Computed values

| Formula | Symmetry | Method | Result |
|---|---|---|---|
| C₅H₁₄Cl₂N₂O₃Pt | P1̄ | r²SCAN+rVV10 | cell volume (54 atoms) 534.1 Å³ |
| HfCo₂ | Fd3̄m | PBEsol | cell volume 308.8 Å³; number of formula units Z 8 |
| Zn₂AsI | P6̄m2 | PET-OMAD-S (machine-learned potential) | cell volume 87.09 Å³; number of atoms in the cell 4 |
| LaLu(BO₃)₂ | P1̄ | r2SCAN | cell volume 238.6 Å³; number of formula units Z 2 |
| ZrTiO4 | Pmmn | PBEsol+U+D3(BJ)-ATM | cell volume 122.7 Å³; number of atoms in the cell 12 |
| Ta₂Cu | I4/mcm | PBEsol | cell volume (Z = 4) 187.1 Å³; volume per atom 15.59 Å³ |
| Mn₃Ni | I4/mmm | r2SCAN | cell volume 103.2 Å³; number of formula units Z 2 |
| rock-salt ZrN | Fm-3m | r2SCAN | cell volume (Z = 4) 96.45 Å³ |
| BaNi₃Li₂ | P6/mmm | AM05 | cell volume (6 atoms) 91.09 Å³ |
| La₂NiGa | P4/mmm | r2SCAN | cell volume (Z = 1) 97.79 Å³ |
| TiSnO₄ | Pmma | r²SCAN+U | cell volume (24 atoms) 301.2 Å³; volume per atom 12.55 Å³ |
| NdCu2BiO2Se2 | P4mm | PBEsol+U | cell volume 134.7 Å³; number of atoms in the cell 8; volume per atom 16.84 Å³ |